compound; symmetry; method; result
Al₄Se₃S; Cm, #8; PET-OMAD-S+D3(BJ) (machine-learned potential); "cell volume V 360.9 Å³; number of formula units Z 2"
Pb₂ZnHgSb₄; I4̄, #82; r2SCAN+rVV10; "cell volume V 546.7 Å³; number of formula units Z 2"
Si₃CGe₂; I4̄m2, #119; DFT-PBEsol; cell volume V (12 atoms) 203.5 Å³
Sn₃S₄Se₂; P3m1, #156; DFT (LDA); cell volume V (9 atoms) 204.3 Å³
Ti4MoC5; R-3m; PET-MAD-S 1.6 (machine-learned potential); cell volume V (hexagonal axes, Z = 3) 307.0 Å³
Sc5Ge4; Pnma; r2SCAN+rVV10; "cell volume V 706.0 Å³; number of atoms in the cell 36; volume per atom 19.61 Å³"
ZrCeO₂S₂; R3m, #160; PBE+D3(BJ); cell volume V (hexagonal axes, Z = 3) 325.8 Å³
GaInSeTe; R3m, #160; PBE+D3(BJ); "cell volume V (hexagonal axes) 350.5 Å³; number of formula units Z 3"
CoNiSe₂; P4̄m2, #115; r2SCAN+rVV10; cell volume V (Z = 1) 73.32 Å³
MgCaPI; R3m, #160; AM05; "cell volume V (hexagonal axes) 316.5 Å³; number of atoms in the cell 12"
Zr₂Hf₄C₅N; Pm, #6; DFT-PBEsol; "cell volume V 147.0 Å³; number of atoms in the cell 12; volume per atom 12.25 Å³"
Sn₂Si; P3m1, #156; PET-OMat-S (machine-learned potential); "cell volume V 184.9 Å³; number of atoms in the cell 6"
RbAuSe2; P4/mbm; r2SCAN+rVV10; "cell volume V 230.8 Å³; number of formula units Z 2"
Cu₇O₃; C2/c, #15; DFT (r2SCAN); "cell volume V 1752 Å³; number of formula units Z 16; volume per atom 10.95 Å³"
GaNi₇As₂; I4/mmm, #139; PET-OMat-S (machine-learned potential); "cell volume V 253.1 Å³; number of formula units Z 2; volume per atom 12.65 Å³"
ordered ZnSe₀.₂₅S₀.₇₅; Cm, #8; BEEF-vdW; "cell volume V 342.2 Å³; number of atoms in the cell 16"
W₆Ti₇O₃₀; P3, #143; DFT (r2SCAN); "cell volume V 529.8 Å³; number of formula units Z 1"
Mn₂SiTe₄; I4̄, #82; r2SCAN+rVV10; "cell volume V 427.7 Å³; number of formula units Z 2"
HgCdTe₂; P3m1, #156; MACE-MPA-0 (machine-learned potential); "cell volume V 147.5 Å³; number of formula units Z 1"
CoV₈; I4/mmm, #139; DFT (r2SCAN); cell volume V (Z = 2) 231.3 Å³
Zr6MnFe; Amm2; DFT (r2SCAN); "cell volume V 330.9 Å³; number of atoms in the cell 16; volume per atom 20.68 Å³"
La4N3F3; P2/m; PET-MAD-S 1.6 (machine-learned potential); "cell volume V 176.7 Å³; number of atoms in the cell 10"
InGaAs2; P4/nmm; PET-OMAD-S (machine-learned potential); cell volume V (8 atoms) 168.9 Å³
Zn; C2/m; DFT-PBEsol; "cell volume V 84.99 Å³; number of atoms in the cell 6"
BiLiTe₂; R3̄m, #166; r2SCAN+rVV10; "cell volume V (hexagonal axes) 352.2 Å³; number of formula units Z 3"
RhIr; Pmmn, #59; BEEF-vdW; "cell volume V (4 atoms) 57.73 Å³; volume per atom 14.43 Å³"
Cu₂YAs₂; P3̄m1, #164; DFT (r2SCAN); "cell volume V 92.95 Å³; number of formula units Z 1"
Ag₂Pt₆LuNaB₂; Amm2, #38; DFT (r2SCAN); "cell volume V 376.8 Å³; number of formula units Z 2"
AlGaAg₂O₄; P3̄m1, #164; MACE-MPA-0 (machine-learned potential); "cell volume V 96.13 Å³; number of formula units Z 1"
Sn₂Cu₂Ni; P6̄m2, #187; HSE12; "cell volume V 81.32 Å³; number of atoms in the cell 5"
TlBaCaY(C₂O₄)₄·8H₂O; I4̄, #82; r2SCAN+rVV10; "cell volume V 1167 Å³; number of atoms in the cell 104"
BiLi₁₂Sb₃; Imm2, #44; DFT-PBEsol; "cell volume V 626.3 Å³; number of formula units Z 2"